cadmium sulfite (CdSO₃) (R3̄)
functional: r2SCAN
Pugh's ratio B/G: 3.04
longitudinal speed of sound: 4.32 km s⁻¹
speed of sound (transverse waves): 2.07 km s⁻¹
Debye-averaged speed of sound: 2.32 km s⁻¹
θD: 285 K
lower limit of lattice thermal conductivity: 0.80 W/mK

CrW₂Se₂S₄ (R3m)
functional: r²SCAN+rVV10
me*: 1.60 m0

Sr4Hf3O10 (I4/mmm), holes
functional: r²SCAN + SOC
peak thermoelectric power factor per relaxation time at room temperature: 16 ×10¹⁰ W/(m K² s)
peak thermoelectric power factor per relaxation time at 600 K: 30 ×10¹⁰ W/(m K² s)
peak thermoelectric power factor per relaxation time at 900 K: 39 ×10¹⁰ W/(m K² s)

Rh₅Al₆ (Immm)
functional: r2SCAN
color coordinate L*: 79
a*: 1
b* value: 13
C* (CIELAB color): 13

Ca3Ni3PdO8 (R-3m)
functional: r²SCAN+U
highest lattice vibrational frequency: 598 1/cm
frequency of the highest longitudinal optical (LO) mode at the Γ point: 593 1/cm
mean phonon frequency: 336 1/cm
Debye characteristic temperature from the first moment of the phonon spectrum: 644 K
largest phonon DOS gap: 0 1/cm
E_ZPE: 62.4 meV/atom

Mn₇Pd₉ (I4/mmm), (111)-oriented surface
functional: r2SCAN
remark: on (111), S next to Mn, H to Mn and Pd
E_ads(dissociated H₂S, adjacent fragments, r2SCAN): -1.62 eV

Sr₂NiRh₂ (Cmce)
functional: r2SCAN
modulus of rigidity (G): 28.5 GPa
modulus of elasticity: 75.1 GPa
negative ratio of transverse to axial strain: 0.32
crystallographic density Dx: 6.68 g cm⁻³
incompressibility K: 66.5 GPa
universal anisotropy index (5G_V/GR + KV/KR − 6): 0.39

CsBrF₂ (Pnnm), at a pressure of 4 GPa
functional: PBEsol+D3
cell volume per atom: 20.7 Å³ per atom

LiHgVO₄ (P4̄2₁m)
functional: r²SCAN+rVV10
E_hull: 15 meV/atom
cohesive energy of the solid: 4.62 eV/atom
crystallographic density Dx: 5.66 g cm⁻³
formation energy with SOC: -1.953 eV/atom

ThNiSn (Pnma)
functional: r2SCAN
κ-weighted median phonon MFP (r2SCAN, BTE, 300 K): 18.1 nm
four-phonon (4ph) share of scattering among the phonons responsible for heat transport at room temperature from the Peierls–Boltzmann equation in r2SCAN: 18.4 %

GeSi₂S₆ (C2/c), 300 K
functional: r2SCAN
3rd-order/2nd-order force ratio in percent for thermal displacements with classical statistics: 16
% of heat-carrying phonon scattering from 4ph processes: 18
100 × κC/(κP + κC): 7

TiRu3Ga2 (P4/mmm)
functional: r2SCAN
modulus of rigidity (G): 111 GPa
modulus of elasticity: 286 GPa
negative ratio of transverse to axial strain: 0.29
crystallographic density Dx: 9.85 g cm⁻³
incompressibility K: 228 GPa
universal anisotropy index (5G_V/GR + KV/KR − 6): 0.02

NiRhPtGe (Fmmm)
functional: r2SCAN
N(EF): 0.47 per eV per atom

N-terminated ε-TaN-structured TaN (112̄1)/Re (0001) interface
functional: r²SCAN+rVV10
work of interfacial separation per unit area: 3.77 J m-2
work of adhesion (capped at twice the metal surface energy): 3.77 J m-2
contact angle θ: 80 °
interfacial distance: 1.18 Å

CsFePuCl₆ (C2)
functional: r²SCAN+U
magnetic moment per atom: 0.11 μB per atom

Na₂AlH₅ (P4/mmm), +2.4% (110) biaxial strain
functional: PBEsol
directionally averaged hole effective mass (harmonic mean): 0.909 m0
median of the optical transition energies: 6.575 eV
strain energy per atom: 2.011 meV/atom
average of the two in-plane principal stresses (tension taken as positive): 1.177 GPa

LaCo4Al (Cmmm)
functional: r2SCAN
EFG tensor eigenvalue Vzz for La: 11.1 ×10²¹ V/m²
La quadrupolar asymmetry parameter ηQ: 0.97
La quadrupolar coupling constant CQ (absolute value): 55.1 MHz
highest NQR transition frequency for La: 10.6 MHz
EFG tensor eigenvalue Vzz for Al: -1.94 ×10²¹ V/m²
Al quadrupolar asymmetry parameter ηQ: 0.56

Na2AlScTe4 (P2/m)
functional: PET-OMat-S (machine-learned potential)
lowest optical-branch frequency at the BZ center (negative for an imaginary mode): 48.55 1/cm

Rb₃NiH₅ (P4/mbm)
functional: r2SCAN
computed direct gap Eg^dir: 2.33 eV

Im-3m Na(111) on P63/mmc V2AlC(0001)
functional: r²SCAN+rVV10
interface separation energy: 1.38 J m-2
shortest nearest-neighbour distance across the interface: 2.83 Å
Φ(Na) − Φ(V₂AlC): -2.30 eV

BaAg2InTe4 (I-42m)
functional: r²SCAN+rVV10
EFG tensor eigenvalue Vzz for Ag: 9.23 ×10²¹ V/m²
Ag quadrupolar asymmetry parameter ηQ: 0.00
EFG tensor eigenvalue Vzz for Ba: -1.64 ×10²¹ V/m²
Ba quadrupolar asymmetry parameter ηQ: 0.00
Ba quadrupolar coupling constant CQ (absolute value): 9.34 MHz
highest NQR transition frequency for Ba: 4.67 MHz

Sr₇Hf(BO₃)₆ (R3̄), 300 K
functional: r2SCAN
3rd-order/2nd-order force ratio in percent for thermal displacements with classical statistics: 14
% of heat-carrying phonon scattering from 4ph processes: 22
100 × κC/(κP + κC): 42

orthorhombic NaClO4 (Cmcm), holes
functional: r²SCAN + SOC
remark: The holes are so heavy that they may hop rather than move in bands, which the calculation assumes
peak thermoelectric power factor per relaxation time at room temperature: 21 ×10¹⁰ W/(m K² s)
peak thermoelectric power factor per relaxation time at 600 K: 28 ×10¹⁰ W/(m K² s)
peak thermoelectric power factor per relaxation time at 900 K: 29 ×10¹⁰ W/(m K² s)

Na₂LiCdF₆ (P2₁/c)
functional: r2SCAN
Cd 4d orbital occupancy per atom: 9.7
occupied Cd 4d band center relative to the valence band maximum: -5.78 eV
F 2p orbital occupancy per atom: 5.7
occupied F 2p band center relative to the valence band maximum: -1.73 eV